CaSn2P2 [No. 166]
functional: r²SCAN+rVV10
reflectance (450 nm): 50 %
reflectance (550 nm): 43 %
reflectance (633 nm): 43 %
reflectance (650 nm): 43 %

BaAu2Al [No. 194]
functional: DFT (r2SCAN)
reflectance (450 nm): 44 %
reflectance (550 nm): 62 %
reflectance (633 nm): 60 %
reflectance (650 nm): 60 %

Ti2Ge [P-62m]
functional: DFT (r2SCAN)
reflectance (450 nm): 45 %
reflectance (550 nm): 43 %
reflectance (633 nm): 57 %
reflectance (650 nm): 59 %

CaIrB [No. 64]
functional: DFT (r2SCAN)
reflectance (450 nm): 47 %
reflectance (550 nm): 46 %
reflectance (633 nm): 44 %
reflectance (650 nm): 44 %

Zr5PdIn4 [No. 123]
functional: DFT (r2SCAN)
reflectance (450 nm): 45 %
reflectance (550 nm): 48 %
reflectance (633 nm): 48 %
reflectance (650 nm): 48 %

InCr2S4 [No. 227]
functional: DFT (r2SCAN)
reflectance (450 nm): 28 %
reflectance (550 nm): 24 %
reflectance (633 nm): 21 %
reflectance (650 nm): 21 %

HfTiIrCu [No. 216]
functional: DFT (r2SCAN)
reflectance (450 nm): 29 %
reflectance (550 nm): 36 %
reflectance (633 nm): 57 %
reflectance (650 nm): 57 %

Cu3Au3Ga [No. 176]
functional: DFT (r2SCAN)
reflectance (450 nm): 55 %
reflectance (550 nm): 68 %
reflectance (633 nm): 80 %
reflectance (650 nm): 82 %

Zr3Ru5Si2 [No. 127]
functional: DFT (r2SCAN)
reflectance (450 nm): 53 %
reflectance (550 nm): 53 %
reflectance (633 nm): 54 %
reflectance (650 nm): 54 %

Sc2TiCo3 [Cmmm]
functional: DFT (r2SCAN)
reflectance (450 nm): 56 %
reflectance (550 nm): 51 %
reflectance (633 nm): 47 %
reflectance (650 nm): 46 %

Y5Pt3 [No. 193]
functional: DFT (r2SCAN)
reflectance (450 nm): 50 %
reflectance (550 nm): 56 %
reflectance (633 nm): 59 %
reflectance (650 nm): 60 %

Mg8Au2In3 [Cmmm]
functional: DFT (r2SCAN)
reflectance (450 nm): 67 %
reflectance (550 nm): 70 %
reflectance (633 nm): 75 %
reflectance (650 nm): 75 %